crystal & symmetry & case & method & result \\
\hline
Ba2BiInO6 & Fm-3m, #225 & - & r²SCAN & main component Vzz of the EFG tensor at Ba 0.00 ×10²¹ V/m²; main component Vzz of the EFG tensor at Bi 0.00 ×10²¹ V/m²; main component Vzz of the EFG tensor at In 0.00 ×10²¹ V/m²; main component Vzz of the EFG tensor at O 11.8 ×10²¹ V/m²; quadrupole asymmetry parameter for oxygen 0.00; O quadrupolar coupling constant CQ (absolute value) 7.31 MHz \\
Sc2MnS4 & C2/m, #12 & N-on-S substitution (NS) (4-fold site), substitution level 1/16 & DFT-LDA & total spin magnetic moment of the cell 0.955 Bohr magnetons; largest atomic spin magnetic moment 4.531 Bohr magnetons \\